Computed values

Within r2SCAN+D4, Hg2OBr in C2/c is found to have a magnetic moment of 0.00 μB/formula unit.

Within DFT-PBEsol, HfTaW2C in P4/mmm is found to have a magnetic moment of 0.00 μB/formula unit.